DFT results

a-Sc0.6Ta0.4O1.9/4H-SiC heterojunction; r2SCAN with hybrid band edges (remark: a learned potential made the glass; this method failed a lab check: barrier for electrons); electron tunneling barrier: 0.576 eV
ML MoTe2 supported on ZrTe2; r2SCAN+rVV10 with HSE06 band edges (remark: this method failed a lab check: a barrier's change between two contacts, against spectra); barrier height ΦBn: 1.166 eV; barrier height ΦBp: 0.21 eV
ScRe2/ZnO(0001); r2SCAN with HSE06 band edges (remark: this method failed its lab check); barrier height ΦBn: -1.07 eV; barrier height ΦBp: 3.57 eV
Ni2Si/3C-SiC(110); r2SCAN with HSE06 band edges (remark: this method failed its lab check); barrier height ΦBn: 0.69 eV; barrier height ΦBp: 1.54 eV [experiment: Ni2Si on SiC (4H): Schottky barrier for electrons = 1.6 eV (film, n-type epilayer, approximate value), Schottky barrier for holes = 0.75 eV (1e+20 carriers per cm³, annealed ohmic contact, Al-implanted p-type (Al concentration given), thermionic field emission fit, contact resistivity vs temperature)]
Im-3m Cr(100) on P63/m Si3N4(10-10); r2SCAN+rVV10 with HSE06 band edges (remark: this method failed a lab check: a barrier's change between two metals on one substrate); barrier height ΦBn: 3.47 eV; barrier height ΦBp: 2.32 eV
TbHg(100) on a BiInO3(110) substrate; r2SCAN+rVV10 with HSE06 band edges (remark: this method failed a lab check: a barrier's change between two metals on one substrate; 4f levels left out); barrier height ΦBn: 1.60 eV; barrier height ΦBp: 2.24 eV
TaN on Ge(001); r2SCAN with HSE06 band edges (remark: this method failed its lab check); barrier height ΦBn: 0.62 eV; barrier height ΦBp: 0.03 eV [experiment: TaN on Ge: Schottky barrier for electrons = 0.22 eV (n-type, sputtered nitride with 54.2% N)]
monolayer MoSi2N4 on Y(0001); r2SCAN+rVV10 with HSE06 band edges (remark: this method failed a lab check: a barrier's change between two contacts, against spectra); barrier height ΦBn: -0.130 eV; barrier height ΦBp: 2.51 eV
Mo5Si3/Si(111), with interfacial B; r2SCAN with HSE06 band edges (remark: this method failed its lab check); barrier height ΦBn: 0.62 eV; barrier height ΦBp: 0.50 eV
Fe3Si/BAs(001); r2SCAN with HSE06 band edges (remark: this method failed a lab check: a barrier's change between two contacts on one III–V crystal; this method failed a lab check: a barrier's change between two nitrides or other such compounds on Si or Ge); barrier height ΦBn: 1.33 eV; barrier height ΦBp: 0.43 eV
Y2BiO2(101) on a Ta2O5(100) substrate; r2SCAN+rVV10 with HSE06 band edges (remark: this method failed a lab check: a barrier's change between two metals on one substrate); barrier height ΦBn: 0.30 eV; barrier height ΦBp: 4.39 eV
NbC(100) on a Rb2S3(110) substrate; r2SCAN+rVV10 with HSE06 band edges (remark: this method failed a lab check: a barrier's change between two metals on one substrate); barrier height ΦBn: 0.83 eV; barrier height ΦBp: 1.56 eV
Mo2C/β-Ga2O3(100); r2SCAN with HSE06 band edges (remark: this method failed its lab check); barrier height ΦBn: 0.36 eV; barrier height ΦBp: 3.82 eV
TaCo3/β-Ga2O3(100); r2SCAN with HSE06 band edges (remark: this method failed its lab check); barrier height ΦBn: 0.83 eV; barrier height ΦBp: 3.36 eV
CuTe(001) on a GaGeTe(0001) substrate; r2SCAN+rVV10 with HSE06 band edges (remark: this method failed a lab check: a barrier's change between two metals on one substrate); barrier height ΦBn: 0.91 eV; barrier height ΦBp: -0.10 eV
Pt(110) on a Sc2O3(110) substrate; r2SCAN+rVV10 with HSE06 band edges (remark: this method failed a lab check: a barrier's change between two metals on one substrate); barrier height ΦBn: 2.60 eV; barrier height ΦBp: 3.09 eV